According to r2SCAN+rVV10, Hf4NbMoSe6Te6 in P1 (remark: another spin order may be lower) has a total magnetic moment of 1.29 μB/formula unit.